Y5NiSb2 [Pnma] | r2SCAN+rVV10 | total magnetic moment per atom 0.14 μ_B/atom
MnCo2B4 [Immm] | r2SCAN | total magnetic moment per atom 0.00 μ_B/atom
K2HfRuO6 [Fm-3m] | LDA | total magnetic moment per atom 0.00 μ_B/atom
BaLa2IrO6(O2) [P2/m] | r2SCAN | total magnetic moment per atom 0.00 μ_B/atom
NbRu [P4/mmm] | r2SCAN | total magnetic moment per atom 0.21 μ_B/atom
Rb6AlSb3 [P21/m] | r2SCAN+rVV10 | total magnetic moment per atom 0.00 μ_B/atom
TlRuO4 [P-1] | r2SCAN | total magnetic moment per atom 0.00 μ_B/atom
Mg5ZnN4 [Pmmn] | HSE06 | total magnetic moment per atom 0.00 μ_B/atom
Cu2MoBr6 [R-3], biaxially strained by -1.2% in the (0001) plane | HSE06+D3(BJ) | total magnetic moment per atom 0.22 μ_B/atom
π-terbium borate [C2/c] | r2SCAN (remark: 4f moments left out) | total magnetic moment per atom 0.00 μ_B/atom
BaCrN3 [Cmcm] | r2SCAN | total magnetic moment per atom 0.20 μ_B/atom
Ti8Fe6IrRh [I4/mmm] | LDA | total magnetic moment per atom 0.05 μ_B/atom
Nb4Cr2C3P3 [C2/c] | r2SCAN | total magnetic moment per atom 0.36 μ_B/atom
CsCuUS3 [Cmcm] | r2SCAN+rVV10 | total magnetic moment per atom 0.33 μ_B/atom
In8Pb2Sn [I4/mmm] | r2SCAN | total magnetic moment per atom 0.00 μ_B/atom
Ba2NiTaO6 [Fm-3m] | r2SCAN+U | total magnetic moment per atom 0.10 μ_B/atom
UNi2P2 [I4/mmm], +1.5% uniaxial strain along [110] | HSE06 | total magnetic moment per atom 0.48 μ_B/atom
Ca4U2O9 [P-3c1] | r2SCAN+U | total magnetic moment per atom 0.00 μ_B/atom
La3O4I [P4/mmm] | r2SCAN | total magnetic moment per atom 0.00 μ_B/atom
YCoSiN [P4/nmm] | r2SCAN | total magnetic moment per atom 0.00 μ_B/atom
SrAl3 [R-3m] | r2SCAN | total magnetic moment per atom 0.00 μ_B/atom
Mn5Sb2 [Ibam] | r2SCAN | total magnetic moment per atom 0.18 μ_B/atom
SmAsO4 [I41/a] | r2SCAN-L | total magnetic moment per atom 0.83 μ_B/atom
Na2CdBr4 [Cmmm] | r2SCAN+rVV10 | total magnetic moment per atom 0.00 μ_B/atom